First-principles data

LiCo₂GaO₄ [I4̄2m, #121] was studied in r2SCAN, where its cell volume equals 178.7 Å³ and its number of atoms in the cell equals 16. VW₃Se₈ [Imm2, #44] was studied in r²SCAN+D3(BJ), where its cell volume equals 488.2 Å³ and its number of formula units Z equals 2. C8H26Al2N4 [P-1] was studied in r²SCAN+rVV10, where its cell volume equals 325.8 Å³ and its number of atoms in the cell equals 40. Within PBEsol, SiGa [I4̄m2, #119] is found to have a cell volume (Z = 2) of 66.10 Å³.